DFT results

Task: estimate the HSE06 hybrid DFT result for interfacial indium impurity on silicon lattice sites, MoSi2(001) on Si(110) (1.59×10¹⁴ atoms/cm²) (remark: the contact is strongly strained; an idealized interface; the same calculation in r2SCAN failed its lab check).
Answer: energy of the substitutional solute deep inside the Si region, relative to the primary interface site 1.58 eV, energy at the substitutional site in the second Si atomic layer relative to the main interface site 0.97 eV, E(Si site, 1st atomic layer of Si) − E(main interface site) 0.00 eV and ΔE (substituting for Si in bulk MoSi2, relative to the main interface site) 2.16 eV

Q: What does r2SCAN meta-GGA give for Fe substituting for Al, Ga or In at the In0.5Al0.5As/In0.5Ga0.5As(001) interface (1.44×10¹⁴ atoms/cm²)?
A: The ΔE (substituting for In in bulk In0.5Ga0.5As, relative to the main interface site) is 0.05 eV, the ΔE (substituting for Ga in bulk In0.5Ga0.5As, relative to the main interface site) is -0.01 eV, the E(Ga site, 8th atomic layer of In0.5Ga0.5As) − E(main interface site) is -0.01 eV, the energy with respect to the main interfacial site when substituting for indium in the fourth atomic layer of In0.5Ga0.5As is 0.05 eV, the energy with respect to the main interfacial site when substituting for gallium in the fourth atomic layer of In0.5Ga0.5As is 0.00 eV and the E_rel (Ga site, In0.5Ga0.5As atomic layer 2, main interface site = 0) is 0.01 eV.

Task: estimate the r2SCAN meta-GGA result for Te_Si at the rough SiO2/Si(001) interface (1.69×10¹⁴ atoms/cm²) (remark: energies inside the oxide are probably several eV too high; a lone dopant may differ; an idealized interface; this method failed its lab check).
Answer: substitutional site energy on the O site at the interface, relative to the main interface site -0.07 eV, ΔE (substituting for O in bulk SiO2, relative to the main interface site) 0.30 eV and ΔE (substituting for Si in bulk SiO2, relative to the main interface site) 6.49 eV

Task: estimate the r2SCAN meta-GGA result for a substitutional Sn impurity (Al or In site) at the In0.5Al0.5As/InP(001) interface (1.43×10¹⁴ atoms/cm²).
Answer: ΔE (substituting for Al in bulk In0.5Al0.5As, relative to the main interface site) 0.07 eV and ΔE (substituting for In in bulk In0.5Al0.5As, relative to the main interface site) 0.02 eV

Task: estimate the r2SCAN meta-GGA result for Sn in place of Si at the interface of TiSi(010) on Si(110) (1.59×10¹⁴ per cm²) (remark: the contact is strongly strained; an idealized interface; this method failed its lab check).
Answer: energy of the substitutional solute deep inside the Si region, relative to the primary interface site 0.73 eV, substitutional impurity energy in the fifth atomic plane of silicon, referenced to the principal interfacial site 0.70 eV, relative energy (Si site in the 3rd Si atomic layer vs. main interface site) 0.62 eV, E(Si site, 1st atomic layer of Si) − E(main interface site) 0.00 eV and ΔE (substituting for Si in bulk TiSi, relative to the main interface site) 2.30 eV

Task: estimate the HSE06 hybrid DFT result for nitrogen replacing silicon at the interface between type-A NiSi2(111) and Si(111) (1.95×10¹⁴ atoms/cm²) (remark: another sort of site lies lower; an idealized interface; the same calculation in r2SCAN failed its lab check).
Answer: energy of the substitutional solute deep inside the Si region, relative to the primary interface site 0.87 eV, relative energy (Si site in the 3rd Si atomic layer vs. main interface site) 0.87 eV, energy at the substitutional site in the second Si atomic layer relative to the main interface site 0.00 eV, energy difference, interfacial interstitial minus principal interface site -0.36 eV and ΔE (substituting for Si in bulk NiSi2, relative to the main interface site) 1.27 eV

Q: What does r2SCAN meta-GGA give for interfacial F interstitial, NiGe(001) on Ge(001) (1.03×10¹⁴ atoms/cm²) (remark: another sort of site lies lower; the contact is strongly strained; an idealized interface; this method failed its lab check)?
A: The E(interstitial in Ge interior) − E(main interface site) is 1.62 eV, the energy difference, interfacial interstitial minus principal interface site is 0.00 eV, the ΔE (substituting for Ni in bulk NiGe, relative to the main interface site) is 2.47 eV and the E_rel of an interstitial in the NiGe interior vs. the main interface site is 2.63 eV.

Q: What does HSE06 hybrid DFT give for the Si0.5Ge0.5/Ge(001) heterojunction with an interfacial Ge or Si atom replaced by Mg (1.55×10¹⁴ atoms/cm²) (remark: the alloy is an ordered stand-in)?
A: The energy of the substitutional solute deep inside the Ge region, relative to the primary interface site is -0.03 eV, the relative energy (Ge site in the 3rd Ge atomic layer vs. main interface site) is 0.00 eV, the energy at the substitutional site in the second Ge atomic layer relative to the main interface site is 0.01 eV and the ΔE (substituting for Si in bulk Si0.5Ge0.5, relative to the main interface site) is 0.39 eV.

Q: What does HSE06 hybrid DFT give for Bi in place of Si at the interface of PtSi(110) on Si(111) (1.3×10¹⁴ per cm²) (remark: an idealized interface; the same calculation in r2SCAN failed its lab check)?
A: The energy of the substitutional solute deep inside the Si region, relative to the primary interface site is 1.50 eV, the relative energy (Si site in the 3rd Si atomic layer vs. main interface site) is 1.09 eV, the energy difference ΔE for Si-site substitution in the first PtSi atomic layer, measured from the main interface site is 0.00 eV and the ΔE (substituting for Si in bulk PtSi, relative to the main interface site) is 2.07 eV.